DFT results

NaMnNpBr<sub>6</sub> (space group P-31c) | r²SCAN+U+rVV10 | distance to the next valence band of its spin 0.00 eV
Nb<sub>2</sub>MoRh (space group P4/mmm) | DFT-r2SCAN | absorption of a small sphere in water (400 to 700 nm) 9.3 μm²/μm³ | absorption of a small sphere in water (700 to 1350 nm) 2.9 μm²/μm³